Calculations on TiAg3 [P63/mmc] with EAM (force field) yield a volume of the conventional unit cell of 139.0 Å³ and a number of atoms in the cell of 8. Calculations on TaSiC2 [P6_3mc] with PBE yield a conventional cell volume of 99.36 Å³, a number of atoms in the cell of 8 and a volume per atom of 12.42 Å³. With PBEsol, we obtain for BaRu2Ge2 [Fddd] a unit cell volume (Z = 8) of 841.2 Å³. With PBEsol, we obtain for Mg2HgZn2Te5 [R3m] a volume of the conventional unit cell (hexagonal axes, 30 atoms) of 940.5 Å³. Calculations on U3Pt3Sn4 [I-43d] with r2SCAN yield a unit-cell volume of 941.6 Å³ and a number of atoms in the cell of 40. With LDA, we obtain for HgClI [P-4m2] (remark: doubtful: it relaxed to a cell whose proportions differ from the given one's by over 8%) a volume of the unit cell of 184.7 Å³, a number of formula units Z of 2 and a volume per atom of 30.79 Å³. Calculations on Fe2CoAlC [P4/mmm] with LDA (remark: doubtful) yield a unit cell volume (Z = 1) of 48.72 Å³. With rVV10, we obtain for AlB2-type VB2 a conventional cell volume of 23.64 Å³, a number of atoms in the cell of 3 and a volume per atom of 7.880 Å³. With r²SCAN+D4, we obtain for alpha-CF4 a volume of the conventional unit cell of 251.4 Å³ and a number of formula units Z of 4. With HSE06, we obtain for BeZnSeTe [I-4m2] a unit cell volume of 727.6 Å³ and a number of atoms in the cell of 32. With AM05, we obtain for MgZnO2 [P-6m2] a unit cell volume of 45.01 Å³, a number of formula units Z of 1 and a volume per atom of 11.25 Å³. With r2SCAN, we obtain for CuInMo2O8 [P-1] a cell volume of 202.9 Å³ and a number of atoms in the cell of 12. Calculations on YSc2InN4 [P4/mmm] with r2SCAN yield a conventional cell volume (Z = 1) of 101.3 Å³. Calculations on BaPbHfZrO6 [Cm] with r2SCAN yield a volume of the conventional unit cell of 291.3 Å³ and a number of formula units Z of 2. With rVV10, we obtain for Cd4Br3Cl5 [Pm] a unit cell volume of 322.6 Å³, a number of formula units Z of 1 and a volume per atom of 26.88 Å³. With r2SCAN, we obtain for La2CeO5 [Pnma] a conventional cell volume of 550.4 Å³ and a number of atoms in the cell of 32.